PBE0 run on monoclinic hafnium dioxide in P2₁/c, no. 14, S-In pair (S_O–In_Hf) (remark: In_Hf–S_O(+5) can rearrange into a lower defect; In_Hf–S_O(+5) may not be converged; the host may rearrange around S_O(+6); S_O(+6) may not be converged; a level of In_Hf–S_O may be missing) finished: complex binding energy (positive means attraction) for In_Hf[-] + S_O[6+] ⇌ (In_Hf–S_O)[5+] = 2.00 eV